Simulation summary

trigonal Rh₂CuBe₃ (space group P-3m1) by DFT (r2SCAN) → bulk modulus 204 GPa
TaWOs (space group P4mm) by DFT (r2SCAN) → bulk modulus 301 GPa
TlPd2Se3 (space group P-3m1) by r2SCAN+rVV10 → bulk modulus 39 GPa
tetragonal YGaN₂ (space group P-4m2) by PET-MAD-S 1.6 (machine-learned potential) → bulk modulus 140 GPa
EuYAl2O6 (space group Pmn21) by DFT (r2SCAN) → bulk modulus 205 GPa
hexagonal LaAl₂ (space group P6/mmm) by DFT (r2SCAN) → bulk modulus 63 GPa [observed: LaAl2 (Fd-3m): bulk modulus 69 GPa]
rhombohedral Y₂HfB₆ (space group R-3m) by DFT-PBEsol → bulk modulus 200 GPa
hexagonal ScLiGe (space group P6₃mc) by SevenNet-l3i5 (machine-learned potential) (remark: doubtful) → bulk modulus 65 GPa
Ag2HgBr4 (space group Fd-3m) by r2SCAN+rVV10 → bulk modulus 42 GPa
rock-salt ThC (space group Fm-3m) by DFT (r2SCAN) → bulk modulus 139 GPa [observed: bulk modulus 125 GPa]
hexagonal TiNbCo₆ (space group P-6m2) by SevenNet-l3i5 (machine-learned potential) → bulk modulus 212 GPa
hexagonal W₂VN₃ (space group P-6m2) by DFT-PBEsol → bulk modulus 384 GPa